Computed values

Compound & Space group & Theory & Remark & Magnetic moment per formula unit [μB] \\
\hline
calcium platinum arsenide (CaPt$_{3}$As) & I4mm, No. 107 & r2SCAN meta-GGA & - & 0.00 \\
Ti2SnH3 & P4/nmm & r2SCAN meta-GGA & - & 0.00 \\
intermetallic MnPd$_{2}$Pb & Fm-3m, No. 225 & DFT-LDA & - & 4.22 \\
barium tin sulfide (Ba$_{3}$Sn$_{2}$S$_{3}$) & I4/mmm, No. 139 & r²SCAN+rVV10 & - & 0.00 \\
ilmenite NiTiO$_{3}$ & R-3, No. 148 & vdW-DF3-opt2 & in its own antiferromagnetic order & 0.00 \\
Sr3FeRuO8 & R3m & DFT-LDA & another spin order may be lower & 4.47 \\
HfTi2VO8 & P-1 & PW91 & another spin order may be lower & 1.00 \\
cesium indium antimonide (Cs$_{2}$In$_{7}$Sb) & P-4m2, No. 115 & r²SCAN+rVV10 & - & 0.00 \\
VSTe & P3m1, No. 156 & HSE06+D3(BJ) & other calculations of this phase find no net moment & 1.68 \\
SrIn$_{2}$Te$_{2}$Se$_{2}$ & Cccm, No. 66 & r²SCAN+rVV10 & - & 0.00 \\
intermetallic CrPt$_{2}$Ni & I-4m2, No. 119 & TASK & another spin order may be lower & 0.84 \\
intermetallic VFe$_{3}$ & Pm-3m, No. 221 & rSCAN & doubtful; another spin order may be lower & 4.78 \\